Computed values

At the r²SCAN+rVV10 level, P63/mmc CuAlO2(10-10) on I4/m Ba2CaWO6(001) shows a work of separation W_sep of 1.18 J m-2, a d_min (film–substrate) of 1.95 angstrom and a dipole potential step across the interface of 1.60 eV.
According to r²SCAN with spin–orbit coupling, Mn2Sc2C3 [C2/m] has a magnetocrystalline anisotropy constant of 0.34 MJ/m³ and a magnetocrystalline anisotropy energy of 0.086 meV per magnetic atom.
At the r²SCAN+rVV10 level, C18H6Ag2N14 [P21/c] shows an electron band mass of 19.00 m0.
At the r²SCAN level, calcium zirconium borate (CaZr(BO3)2) [R-3] shows a ρ_calc of 3.64 g cm⁻³, a ΔE vs. competing phases of 9 meV per atom and a cohesive energy (E_coh) of 6.89 eV/atom.